DFT results

tetragonal Sc₂FeAlC (P4/mmm), P = 6 GPa / LDA / density of states within about 0.2 eV of the Fermi level 0.526 states/eV per atom
tetragonal LaScS₂ (P4/mmm) / r²SCAN+rVV10 / density of states within about 0.2 eV of the Fermi level 0.638 states/eV per atom / mean Fermi velocity 5.734 10⁵ m/s
tetragonal TaPt₆Sb (P4/mmm) / r²SCAN / density of states within about 0.2 eV of the Fermi level 0.641 states/eV per atom
rhombohedral CuInSn₆ (R3̄), -3.6% strain applied along the [11̄00] axis / LDA (remark: doubtful) / density of states within about 0.2 eV of the Fermi level 0.420 states/eV per atom / energy relative to the unstrained cell -7.340 meV/atom
tetragonal CrPt₄ (I4/m) / GGA-PBEsol (remark: not the ground state) / density of states within about 0.2 eV of the Fermi level 1.276 states/eV per atom / spin polarisation near the Fermi level 11.12 % / largest spin moment on one atom 1.457 μB
FeCoPt5 (R3m), +1.5% uniaxial strain along [0001], other dimensions held / GGA-PBEsol / density of states within about 0.2 eV of the Fermi level 1.001 states/eV per atom / spin polarisation near the Fermi level -23.73 % / largest spin moment on one atom 2.944 μB / energy relative to the unstrained cell 3.587 meV/atom / uniaxial stress, positive in tension 5.590 GPa
CuRh3 (P4/mmm), on the lattice of IrRh3 / HSE06 / density of states within about 0.2 eV of the Fermi level 0.736 states/eV per atom / mean Fermi velocity 4.976 10⁵ m/s
rhombohedral Sc₄Ru₂PdGa (R3̄m), (112̄0) facet, t_film = 4.5 Å / WC / density of states within about 0.2 eV of the Fermi level 0.809 states/eV per atom